Computed values

Within PET-OMat-S (machine-learned potential), Al₃Fe₂Pt in #123 is found to have an E_f of -0.57 eV per atom. Cu2InSnSe4 in I-42m was studied in r2SCAN+rVV10, where its absorption cross section per particle volume (C_abs/V) for a small sphere immersed in water, 400 to 700 nm equals 8.5 μm²/μm³ and its absorption cross section per particle volume (C_abs/V) for a small sphere immersed in water, 700 to 1350 nm equals 6.1 μm²/μm³. Within r2SCAN, α-B₂O₃ is found to have a calculated density of 2.53 g cm⁻³, a formation energy ΔE_cp relative to the most competing phases of -1553 meV/atom and a cohesive energy of the solid of 6.72 eV per atom. As measured, it has a density of 2.56 g/cm³ (B2O3-I (hexagonal)) and a cohesive energy of 6.4718 eV per atom (hexagonal, 0 K). Within G₀W₀@r2SCAN, AsPd₄Sn in #62 is found to have a G0W0 electron lifetime at 2 eV of 8.9 fs, an inelastic mean free path of electrons at 2 eV from one-shot GW of 4.4 nm, an inelastic mean free path of electrons at 5 eV from one-shot GW of 1.7 nm, a hot-hole lifetime at 2 eV (G0W0) of 14.6 fs and a G0W0 hole inelastic mean free path at 2 eV of 1.7 nm. ClI₅Rb₂U in #107 was studied in r2SCAN+U, where its volume per atom equals 45.5 A^3/atom. LaTiSi in P4/nmm was studied in r2SCAN (remark: metallic, and in good metals electrons carry most of the heat), where its Pugh ratio (K/G) equals 1.59, its compressional wave velocity equals 4.78 km s⁻¹, its transverse elastic wave velocity v_t equals 2.79 km s⁻¹, its mean acoustic wave velocity equals 3.10 km s⁻¹, its Debye temperature θ_D equals 322 K and its κ_ph,min equals 0.70 W/mK. zircon-type O₄PSc was studied in r2SCAN, where its net spin moment equals 0.00 Bohr magnetons per atom. Within PBEsol+DMFT at 600 K with a fixed double counting, Co₅Ti₃ in #229 (double counting: fixed, bands: pbesol, kelvin: 600) is found to have a DMFT magnetic-ion character of the band-edge states (lesser of the two edge values, 0 if there is no gap or a broad band defines it) of 0.00 %. Within r2SCAN, the (0001) surface of Ir11Pt2HgSn12Bi2 in R-3m (another cut) is found to have a γ_surf of 0.32 J/m2. C₂₂H₂₄La₂O₁₆ in #2 was studied in r2SCAN+rVV10, where its electron band mass equals 11.00 m_0. CaLa₅N₆ in #12 was studied in r2SCAN, where its calculated density equals 6.26 g cm⁻³. C₅HfTa₅ in #12 was studied in r2SCAN, where its elastic constant C11 equals 563 GPa, its elastic constant C12 equals 124 GPa, its elastic constant C13 equals 191 GPa, its elastic constant C22 equals 609 GPa, its elastic constant C23 equals 123 GPa and its elastic constant C33 equals 562 GPa.